Simulation summary

With optB86b-vdW, we obtain for Y<sub>3</sub>InO (Pm-3m) a conventional cell volume of 106.8 Å³ and a number of formula units Z of 1.